{"compound": "Na₅VO₅", "space_group": "Pbcm", "system": "(111) surface, outermost layer half a layer of Na₄O₂, subsurface 2 Na, from the bulk band edges", "method": "r²SCAN", "surface ionization energy [eV]": 3.54}
{"compound": "ThTe2I2", "space_group": "P-1", "system": "(001) surface", "method": "r²SCAN+rVV10", "surface ionization energy [eV]": 5.68}
{"compound": "ordered CaZr₀.₅Ti₀.₅N₂", "space_group": "P2/m", "system": "(101̄) surface, outermost layer N, subsurface CaTi, from the bulk band edges", "method": "HSE06", "surface ionization energy [eV]": 3.92}
{"compound": "BaMoSiO6", "space_group": "Fddd", "system": "(111) surface", "method": "r²SCAN", "surface ionization energy [eV]": 6.44}
{"compound": "Mg₄TiN₄", "space_group": "P1̄", "system": "(2̄21) surface, outermost layer MgN (out of Mg₄TiN₄), subsurface Mg₃TiN₃ (out of Mg₄TiN₄) and Mg₄TiN₄, from the bulk band edges", "method": "HSE06", "surface ionization energy [eV]": 5.11}
{"compound": "In₂Si₂P₃Br₃", "system": "two-dimensional (2D) nanosheet, keeping the Al₂Si₂P₃Br₃ lattice", "method": "N12-SX", "remark": "doubtful", "ionization energy [eV]": 5.84}
{"compound": "KGdGeS₄", "space_group": "P2₁", "system": "(101̄) surface, outermost layer Gd, subsurface S, from the bulk band edges", "method": "HSE06", "surface ionization energy [eV]": 5.86}
{"compound": "Bi₃AsSe₃", "space_group": "P2₁/m", "system": "(010) surface, 4.2 Å slab", "method": "HSE06", "surface ionization energy [eV]": 5.50}
{"compound": "InTa₃O₉", "space_group": "P2₁/m", "system": "(001) surface, outermost layer 2 O, subsurface In, from the bulk band edges", "method": "r²SCAN", "surface ionization energy [eV]": 7.60}
{"compound": "ordered AgAlTe₁.₅Se₀.₅", "space_group": "C2", "system": "(001) surface, outermost layer Te, subsurface Al, from the bulk band edges", "method": "HSE06", "surface ionization energy [eV]": 5.86}
{"compound": "Na₂Ga₂GeSe₆", "space_group": "Fdd2", "system": "(100) surface, outermost layer Se, subsurface Ge, from the bulk band edges", "method": "HSE06", "surface ionization energy [eV]": 6.93}
{"compound": "Ba₄SbTe₂Cl", "space_group": "I4/mmm", "system": "(100) surface, 13.7 Å slab", "method": "PBEsol", "surface ionization energy [eV]": 3.28}
{"compound": "CuNiCr₂O₈", "space_group": "C2/m", "system": "(112) surface, outermost layer O, subsurface 2 O, O and Cr, from the bulk band edges", "method": "HSE06", "surface ionization energy [eV]": 8.35}
{"compound": "SrCaTi2O6", "space_group": "Pmc21", "system": "(210) surface, ending in O over O and O, from the bulk band edges", "method": "r²SCAN", "surface ionization energy [eV]": 6.76}
{"compound": "orthorhombic Gd₂TiO₅", "system": "(001) surface, outermost layer O, subsurface Gd, from the bulk band edges", "method": "HSE06", "surface ionization energy [eV]": 6.62}
{"compound": "neodymium(III) telluride", "space_group": "Pnma", "system": "(100) surface, outermost layer Te, subsurface Nd and Te, from the bulk band edges", "method": "r²SCAN+rVV10", "remark": "4f levels left out", "surface ionization energy [eV]": 5.04}